{"formula": "orthorhombic Ba₂CaBi₂", "sg": "Pnma, #62", "xc": "r2SCAN+rVV10", "conventional cell volume (20 atoms) [Å³]": 856.0}